DFT results

Q: What does DFT (r2SCAN) give for La₂AuZn₂ in C2/m?
A: The unit-cell volume is 496.2 Å³ and the number of formula units Z is 4.

Task: estimate the PET-OMat-S (machine-learned potential) result for RuCo₆Ni in Pm.
Answer: unit cell volume 90.25 Å³ and number of atoms in the cell 8